Computed values

LiCd2InSe2S2 in #42
functional: r2SCAN
lowest optical phonon at the zone centre (negative if imaginary): 58.49 cm⁻¹
mean electronic relative permittivity: 5.423
long-wavelength refractive index (mean over directions): 2.329

VPd in #51, +1.5% uniaxial strain along [100], other dimensions held
functional: HSE06
lowest optical phonon at the zone centre (negative if imaginary): -222.4 cm⁻¹

Be3Zn3SeTe5 in P3m1
functional: MACE-MPA-0 (machine-learned potential)
lowest optical phonon at the zone centre (negative if imaginary): 27.73 cm⁻¹

Sr2PtO4 in #65
functional: PBEsol
lowest optical phonon at the zone centre (negative if imaginary): 85.24 cm⁻¹

Sc4SiSe3 in #139
functional: r2SCAN
lowest optical phonon at the zone centre (negative if imaginary): 101.2 cm⁻¹

Ba2SrLa3Ca6 in #107, +3% biaxial strain in the (110) plane
functional: CHGNet 0.3.0 (machine-learned potential)
lowest optical phonon at the zone centre (negative if imaginary): 35.01 cm⁻¹

TiNbNi2Zn2 in #164, at 10 GPa
functional: r2SCAN
lowest optical phonon at the zone centre (negative if imaginary): 105.8 cm⁻¹

Ge4SSeTe2 in #160
functional: PET-OMat-S (machine-learned potential)
lowest optical phonon at the zone centre (negative if imaginary): 41.24 cm⁻¹